formula; symmetry; system; functional; remark; result; observed
ordered Hf0.5Zr0.5; P-6m2, no. 187; -; r2SCAN; -; "shear modulus 53 GPa; Young's modulus 135 GPa"; -
RbTcF6; Fm-3m, no. 225; (110) biaxial strain, ε = +1%; r2SCAN; -; "energy relative to the unstrained cell 0.309 meV/atom; mean in-plane stress, positive in tension 0.176 GPa"; -
CsKS; Pnma; -; r2SCAN; -; "shear modulus (Hill average) 9.46 GPa; Young's modulus (Hill average) 24.49 GPa; Poisson's ratio (Hill average) 0.294; longitudinal speed of sound in a polycrystal 3.172 km/s; transverse speed of sound in a polycrystal 1.714 km/s"; -
Na2CdUS4; P2/m; -; r2SCAN; -; "effective density of valence states at 300 K 2.9e+20 per cm³; distance to the next valence band of its spin 0.39 eV; distance to the valence top of the other spin 1.43 eV"; -
PbO; Pnma, no. 62; T = 300 K; r2SCAN+rVV10; -; "lattice thermal conductivity 3.7 W/(m K); isotopically pure lattice thermal conductivity 3.7 W/(m K); lattice thermal conductivity in 100 nm grains 3.1 W/(m K); lattice thermal diffusivity 1.9 mm²/s; isochoric heat capacity 1.98 MJ/(m³ K); heat capacity weighted anharmonic linewidth percent of frequency 6.5"; PbO (phase not stated): thermal conductivity 2.77 W/(m K) (ceramic, 311 K, not fully dense, bulk density 7.98 g/cm3, high vacuum apparatus)
Ti3Ru2Zn; P4/mmm, no. 123; -; r2SCAN; -; resistivity times mean free path along worst axis 36.1 ×10⁻¹⁶ Ω m²; -
Ba3InAlSn2; Imm2, no. 44; -; r2SCAN; -; states at the Fermi level 0.36 per eV per atom; -
(100) CaGa2O4 surface; Pna21, no. 33; outermost layer O (out of 3 O), subsurface 2 O (out of 3 O) and CaO, from the bulk band edges; r2SCAN; -; surface electron affinity 3.16 eV; -
Ga2AlNP2; Imm2, no. 44; under 8 GPa; PET-OMat-S (machine-learned potential); -; "mean lattice thermal conductivity at 300 K 39.35 W/(m K); mean lattice thermal conductivity at 300 K with a single isotope of each element 40.44 W/(m K)"; -
ZnGaAlSeTe3; P1, no. 1; at the lattice parameters of ZnInAlSeTe3; HSE12; without LO-TO splitting; highest zone-center phonon frequency 330 cm-1; -
(10-1) BiSb3S6 surface; P21/m, no. 11; outermost layer S, subsurface Sb and S; r2SCAN+rVV10; -; surface energy 0.39 J/m2; -
alpha-ZnP2; -; S_P defect, Wyckoff position 8b at (0.01, 0.02, 0.37), most favourable chemical potential limit for the defect; r2SCAN with HSE06 band edges; -; "formation energy with Fermi level at valence band top (charge +1) 0.36 eV; formation energy with Fermi level at valence band top (charge 0) 1.83 eV; formation energy with Fermi level at valence band top (charge -1) 3.51 eV"; -
La2W2O9; P-1, no. 2; -; r2SCAN+D3(BJ); -; formation energy -3.05 eV/atom; formation enthalpy -3707 kJ/mol
Ti4Co3Cu; Pmmm, no. 47; shear strain of +1.5% between the [100] and [010] directions; r2SCAN; "doubtful; without LO-TO splitting"; highest zone-center phonon frequency 296 cm-1; -
burpalite (Na2CaZrSi2O7F2); -; Li_Ca defect; r2SCAN with HSE06 band edges; further charges may be stable; "zero phonon line (electron capture at charge 0) 4.65 eV; relaxation energy (electron capture at charge 0) 1.66 eV; mean phonon energy (electron capture at charge 0) 77 meV; lower bound on the Huang Rhys factor (electron capture at charge 0) 21.5; classical barrier to nonradiative capture (electron capture at charge 0) 1.36 eV; emission peak if radiative (electron capture at charge 0) 3.00 eV"; -
Nd2MnN3; Immm, no. 71; neutral Vac_N defect, at the N-rich extreme; r2SCAN; -; formation energy 0.47 eV; -
Y6BiP3Se2; C2/m, no. 12; -; r2SCAN; -; computed band gap with spin-orbit coupling 0.00 eV; -
Pt3TeSe3; R3m; -; PBEsol; -; "phonon-limited resistivity at 300 K along the best direction, with spin-orbit coupling 17.34 μΩ cm; ratio of the highest to the lowest resistivity by direction, with spin-orbit coupling 2.93; phonon-limited resistivity at 77 K by Ziman's formula, with spin-orbit coupling 4.08 μΩ cm; rise of the phonon-limited resistivity with temperature at 300 K, with spin-orbit coupling 0.353 % per K; Drude lifetime of the electrons at 300 K, with spin-orbit coupling 13.8 fs; plasma energy in PBEsol, with spin-orbit coupling 4.00 eV"; -
CH7P7S4; Pc, no. 7; -; EV93; -; computed band gap 0.96 eV; -
Ca2CuNiN2; Pmmm, no. 47; -; r2SCAN; -; "reflectance (450 nm) 29 %; reflectance (550 nm) 27 %; reflectance (633 nm) 30 %; reflectance (650 nm) 32 %"; -
CrSb2F; I4/mmm, no. 139; -; r2SCAN; -; states at the Fermi level 0.22 per eV per atom; -
pyrochlore Hg2Mn2SF6; -; -; r2SCAN+U; -; "electrons per atom (filled shells, Hg 5d) 9.9; band centre from the valence band top (filled shells, Hg 5d) -7.31 eV; electrons per atom (filled shells, Mn 3d) 5.1; band centre from the valence band top (filled shells, Mn 3d) -1.98 eV; electrons per atom (filled shells, S 3p) 4.8; band centre from the valence band top (filled shells, S 3p) -5.31 eV"; -
In3GaAl2As5P; Cm, no. 8; -; PET-OMAD-S (machine-learned potential); -; bulk modulus 61 GPa; -
La2YRhPd2Sn3; Amm2, no. 38; -; r2SCAN; -; "electrons per atom (filled shells, La 5d) 2.2; band centre from the Fermi level (filled shells, La 5d) -2.32 eV; electrons per atom (filled shells, La 4f) 0.2; band centre from the Fermi level (filled shells, La 4f) -1.77 eV; electrons per atom (filled shells, Y 4d) 1.9; band centre from the Fermi level (filled shells, Y 4d) -2.30 eV"; -